Crystal, Symmetry, Case, Method, Remark, Defect formation energy with EF halfway between the VBM and CBM [eV]
Sc2Se2S, C2/m, "Se on S's site, in the growth that favours it most", r2SCAN with HSE06 band edges, -, -0.01
trigonal Mg1 O2 Zn1, No. 156, "Zn_i center, in the growth that favours it most", r2SCAN with HSE06 band edges, further charges may be stable, 1.76
triclinic Li2 O7 W2, No. 2, "Vac_O center, site 2i at 0.08 0.71 0.87, in the growth that favours it most", r2SCAN with HSE06 band edges, -, 0.92
rhombohedral B2 Bi1 O6 Sc1, No. 148, "Vac_Sc center, in the growth that favours it most", r2SCAN with HSE06 band edges, -, 0.90
rhombohedral In1 S6 Sc3, No. 146, "Sc_In center, in the growth that favours it most", r2SCAN with HSE06 band edges, further charges may be stable, -0.10
triclinic Ca4 O19 P6, No. 2, "Li_i center, in the growth that favours it most", r2SCAN with HSE06 band edges, further charges may be stable, 0.94
KTaS5, P21/c, "Ta vacancy, site 4e at 0.04 0.07 0.74, in the growth that favours it most", r2SCAN with HSE06 band edges, further charges may be stable, 1.63
Ruddlesden-Popper Sr2HfO4, -, "Li_Sr center, in the growth that favours it most", r2SCAN with HSE06 band edges, "The perfect crystal gains by a distortion that a defect or a carrier set off in another calculation, so it is probably unstable at 0 K, and these numbers are for the undistorted form", 0.29
monoclinic Ir3 Mg1 Sb3 Ta2, No. 9, "Ge_Sb center, site 4a at 0.25 0.25 0.26, in the growth that favours it most", r2SCAN with HSE06 band edges, -, 0.12
orthorhombic Ca2 O4 Sn1, No. 74, "Vac_O center, site 8h at 0 0.04 0.25, in the growth that favours it most", r2SCAN with HSE06 band edges, further charges may be stable, 0.84
orthorhombic Ag1 Ba1 La1 S1 Se2, No. 63, "Y_Ba center, in the growth that favours it most", r2SCAN+rVV10 with HSE06 band edges, further charges may be stable, 1.57
monoclinic Ca3 Ge2 P4, No. 14, "S_P center, site 4e at 0.0 0.56 0.75, in the growth that favours it most", r2SCAN with HSE06 band edges, further charges may be stable, 0.88
tetragonal Ag1 Cs1 O1, No. 139, "Vac_Ag center, in the growth that favours it most", r2SCAN+rVV10 with HSE06 band edges, -, 1.08
monoclinic Cu2 Ga2 S1 Te3, No. 5, "F_Te center, site 2a at 0 0.73 0, in the growth that favours it most", r2SCAN+rVV10 with HSE06 band edges, -, 1.98
Hf3SiO8, I-42m, "P on Si's site, in the growth that favours it most", r2SCAN with HSE06 band edges, further charges may be stable, -0.33
Pb₂NbO₂(SeO₃)₂Cl, #4, "substitutional Nd on the Pb site, Wyckoff 2a (0.31, 0.45, 0.52), at the chemical potential limit that most favors the defect", r2SCAN with HSE06 band edges, further charges may be stable, 0.15
double perovskite La2MgTiO6, -, "Zr_La center, in the growth that favours it most", r2SCAN with HSE06 band edges, further charges may be stable, -0.17
Cu2CdGeSeS3, Cm, "S vacancy, site 2a at 0.89 0 0.75, in the growth that favours it most", r2SCAN with HSE06 band edges, further charges may be stable, 1.32
rhombohedral Cd1 Mg1 Se2, No. 160, "Se_Cd center, in the growth that favours it most", r2SCAN+rVV10 with HSE06 band edges, further charges may be stable, 1.70
triclinic C20H14N2O8, No. 2, "F_O center, site 2i at 0.01 0.84 0.11, in equilibrium with the phases into which the crystal would decompose", r2SCAN+rVV10 with HSE06 band edges, further charges may be stable, 1.11
cubic Hg3 S4 Zn1, No. 215, "Vac_Zn center, in the growth that favours it most", r2SCAN+rVV10 with HSE06 band edges, further charges may be stable, 1.58
stannite Ag2ZnSnS4, -, "Li_Zn center, in the growth that favours it most", r2SCAN with HSE06 band edges, -, 0.23
PrInO3 perovskite, -, "F_O center, site 4c at 0.45 0.25 0.62, in the growth that favours it most", r2SCAN with HSE06 band edges, -, 0.00
chalcopyrite AgGaTe2, -, "Vac_Te center, in the growth that favours it most", r2SCAN+rVV10 with HSE06 band edges, -, 1.95